1. Ag6Mo10O33 in P-1: r2SCAN G 17.2 GPa, modulus of elasticity in tension 47.3 GPa, transverse contraction ratio 0.38, crystallographic density Dx 5.44 g/cm^3, bulk modulus (K) 58.9 GPa, elastic anisotropy (universal index) 4.8 [experiment: density = 5.26 g/cm³ (single crystal, X-ray density)]
2. Na2ZnSiSe3S in P-4m2: r2SCAN+rVV10 G 17 GPa, modulus of elasticity in tension 45 GPa
3. FeNi2Ge2 in Cm: r2SCAN G 66 GPa, modulus of elasticity in tension 172 GPa
4. Ba4Ca3Mg in P4/mmm: r2SCAN G 6.4 GPa, modulus of elasticity in tension 16.5 GPa, transverse contraction ratio 0.28, crystallographic density Dx 2.80 g/cm^3, bulk modulus (K) 12.7 GPa, elastic anisotropy (universal index) 4.0
5. BaSn(SO4)2 in P-3: r2SCAN G 18.9 GPa, modulus of elasticity in tension 45.9 GPa, transverse contraction ratio 0.21, crystallographic density Dx 3.92 g/cm^3, bulk modulus (K) 24.3 GPa, elastic anisotropy (universal index) 1.3
6. Ni6Ga8Si in R-3: r2SCAN G 80.6 GPa, modulus of elasticity in tension 205 GPa, transverse contraction ratio 0.27, crystallographic density Dx 7.75 g/cm^3, bulk modulus (K) 148 GPa, elastic anisotropy (universal index) 0.14
7. lithium copper oxide (LiCuO2) in C2/m, #12: r2SCAN+U+rVV10 G 53 GPa, modulus of elasticity in tension 134 GPa
8. BaHg2O2Cl2 in P4/mbm, #127: r2SCAN G 13.7 GPa, modulus of elasticity in tension 37.5 GPa, transverse contraction ratio 0.37, crystallographic density Dx 6.92 g/cm^3, bulk modulus (K) 48.6 GPa, elastic anisotropy (universal index) 4.1